First-principles data

Compound & Symmetry & Method & Result \\
\hline
Hf₈Ge₃Si₅O₃₂ & P4̄ & r2SCAN meta-GGA & cell volume V 477.6 Å³; number of atoms in the cell 48 \\
Rb₄ThO₄ & C2/m & r2SCAN meta-GGA & cell volume V 414.0 Å³; number of formula units Z 2 \\
pyrite-type PdN2 & Pa-3 & GAM & cell volume V (Z = 4) 162.6 Å³ \\
CsFeTiO₄ & Imm2 & PBE+U & cell volume V 576.5 Å³; number of formula units Z 4; volume per atom 20.59 Å³ \\
Hf2Pb & I4/mcm & r2SCAN+rVV10 & cell volume V (Z = 4) 272.7 Å³; volume per atom 22.73 Å³ \\
La₄PdPtN₄ & Cmmm & DFT (PBEsol) & cell volume V (Z = 2) 346.1 Å³ \\
VFeMnGeN & Fmmm & SevenNet-0 (machine-learned potential) & cell volume V (40 atoms) 447.0 Å³ \\
ZrTiSi₂Ge₂ & P2 & DFT (PBEsol) & cell volume V 190.3 Å³; number of formula units Z 2; volume per atom 15.86 Å³ \\
TaNbSe₅ & I4mm & DFT (PBE) & cell volume V 561.8 Å³; number of formula units Z 2; volume per atom 40.13 Å³ \\
Rb₂Hg₇ & P3̄m1 & r2SCAN meta-GGA & cell volume V (9 atoms) 282.4 Å³; volume per atom 31.38 Å³ \\
SrHf2O2N2 & R-3m & rev-vdW-DF2 & cell volume V (hexagonal axes, Z = 3) 318.2 Å³; volume per atom 15.15 Å³ \\
Sc3AlO6 & R3 & MACE-MPA-0 (machine-learned potential) & cell volume V (hexagonal axes) 331.8 Å³; number of formula units Z 3 \\
Li₂AgSn & Fm3̄m & r2SCAN meta-GGA & cell volume V (Z = 4) 274.3 Å³; volume per atom 17.14 Å³ \\
RbLiTl₂O₄ & R3m & r2SCAN meta-GGA & cell volume V (hexagonal axes) 358.3 Å³; number of atoms in the cell 24; volume per atom 14.93 Å³ \\
MnNi4Si6 & I-42m & MACE-MPA-0 (machine-learned potential) & cell volume V 297.5 Å³; number of atoms in the cell 22 \\
A15 Mo₃Ga & Pm3̄n & HSE06+D3 & cell volume V 114.2 Å³; number of formula units Z 2 \\